| crystal | space group | theory | field gradient Vzz (Ga) [×10²¹ V/m²] | field gradient's asymmetry (Ga) | quadrupole coupling size (Ga) [MHz] | highest NQR line (Ga) [MHz] |
|---|---|---|---|---|---|---|
| SmGa2 | P6/mmm | DFT-r2SCAN | 0.51 | 0.00 | 2.09 | 1.05 |